Computed values

Compound  Space group  Method  Result
Cs2CuCr3F12  R-3m  PBE+U  unit cell volume (hexagonal axes, Z = 3) 897.5 Å³; volume per atom 16.62 Å³
IrNi3Ge2 (iridium nickel germanide)  P3m1  DFT-PBEsol  unit cell volume 147.9 Å³; number of formula units Z 2
B2 PuSe  -  DFT (LDA)  cell volume (Z = 1) 41.48 Å³
AlAs2In3Sb2  Cmm2  DFT (r2SCAN)  volume of the conventional unit cell 482.9 Å³; number of atoms in the cell 16; volume per atom 30.18 Å³
IrInAs (iridium indium arsenide)  F-43m  TPSS  volume of the unit cell (Z = 4) 239.6 Å³; volume per atom 19.97 Å³
Cu5SnSb (copper tin antimonide)  P4/mmm  PET-OMat-S (machine-learned potential)  conventional cell volume (Z = 1) 112.9 Å³
Ti3Mn2Au intermetallic  P-3m1  DFT (r2SCAN)  unit-cell volume 95.46 Å³; number of formula units Z 1; volume per atom 15.91 Å³
TaZnIn2  P4/mmm  DFT (r2SCAN)  conventional cell volume (4 atoms) 74.90 Å³; volume per atom 18.73 Å³
Mg2CdZnSe4  Cm  DFT (r2SCAN)  conventional cell volume (16 atoms) 416.2 Å³
Ta2WMo6  C2/m  DFT (r2SCAN)  volume of the unit cell (Z = 2) 290.1 Å³; volume per atom 16.12 Å³
MoRh4 intermetallic  I4/m  SevenNet-l3i5 (machine-learned potential)  volume of the conventional unit cell (10 atoms) 145.5 Å³
SrCuSb  P63/mmc  hybrid DFT (HSE06)  cell volume 158.0 Å³; number of formula units Z 2